CuICl2 in P-1 by r2SCAN => mean Cu spin moment together with the spin it induces in its surroundings 0.97 Bohr magnetons
Sr2Cu(BO3)2 in P21/c, at 300 K by r2SCAN => κ_lat 3.5 W m-1 K-1, isotopically pure lattice thermal conductivity 3.6 W m-1 K-1, lattice thermal conductivity at a grain size of 100 nm 2.6 W m-1 K-1, lattice thermal diffusivity αL 1.5 mm²/s, isochoric heat capacity per unit volume 2.30 MJ/(m³ K), anharmonic phonon linewidth as a percentage of phonon frequency (weighted by heat capacity) 2.3
tetragonal Hf5Te4(110) on top of SiO2(100) (I-42d) by r²SCAN+rVV10 with HSE06 band edges (remark: this method failed a lab check: a barrier's change between two metals on one substrate) => Schottky barrier to the conduction band 3.12 eV, Schottky barrier to the valence band 4.70 eV
Cr2HfVN4 in R3m, (11-20) surface plane, slab thickness = 7.6 Å by SOGGA => WF 3.73 eV
Ir4Al in I4/m, dilute Cu solute by r2SCAN => enthalpy of solution of Cu -0.31 eV, enthalpy of solution of Cu at saturation -0.11 eV, V(cell with one Cu solute) − V(pristine cell) -1.8 Å^3, heat of solution at saturation minus that from the element 0.20 eV
Cu3AsS4 in I-42m by HSE06 with spin–orbit coupling => thermoelectric power of the undoped crystal at 600 K with density-of-states scattering -416 μV/K, thermoelectric power of the undoped crystal at 900 K with density-of-states scattering -251 μV/K
La4O4SeS2 in Amm2 by r2SCAN => phonon frequency ω of the mode with the highest Raman intensity 394 1/cm, integrated intensity of the strongest Raman line as a percentage of the total 84, scattering efficiency of the strongest Raman-active phonon 17000 ×10⁻⁹ per cm per sr, Raman efficiency summed over all modes 21000 ×10⁻⁹ per cm per sr, average electronic contribution to the dielectric constant 5.62
Ba4Ru3TaO12 in R-3m by r2SCAN => Ba 5p electron count per atom (filled states) 5.9, occupied Ba 5p band center relative to the valence band maximum -12.47 eV, Ru 4d electron count per atom (filled states) 6.0, occupied Ru 4d band center relative to the valence band maximum -3.58 eV, Ta 5d electron count per atom (filled states) 2.4, occupied Ta 5d band center relative to the valence band maximum -5.41 eV
Y2Ni6B in Fm-3m by r2SCAN => ρ 7.65 g cm⁻³
D019 Ti3In in P63/mmc, Zr substitutional on In, 16.7% Zr doping by r²SCAN+SOC => density of states N(E) averaged over approximately EF ± 0.4 eV 1.111 states/eV per atom
zirconium monosilicide in Fm-3m by PBEsol => density of states N(E) averaged over approximately EF ± 0.2 eV 0.248 states/eV per atom, average band velocity magnitude at EF 4.484 10⁵ m/s, G_VRH 48.07 GPa, E_VRH 127.4 GPa, second-order elastic constant C11 291.3 GPa, second-order elastic constant C12 36.27 GPa
NaTl2Sc3F12 in R-3m by r2SCAN => hole effective mass in the ab plane 18 m0, hole effective mass along the c axis 5.2 m0
C12H6O3 in C2/c by r²SCAN+rVV10 => hole effective mass along the c axis 1.5 m0, b-axis hole mass mh,b 3.2 m0
Sc5TiAs6 in C2/m by r2SCAN => average interband ε₂ between 800 and 2500 nm 11
Rb3Bi5Cu2S10 in Pnnm by r2SCAN => r2SCAN band gap without spin-orbit coupling 0.79 eV
Ba3SrGe2O8 in P-3m1 by GW (G0W0 from r²SCAN) => calculated Eg^dir 6.68 eV, quasiparticle renormalization factor Z at the VBM 0.77, quasiparticle residue at the bottom of the conduction band 0.85, calculated band gap with SOC 6.66 eV, calculated smallest direct gap including spin–orbit coupling (SOC) 6.66 eV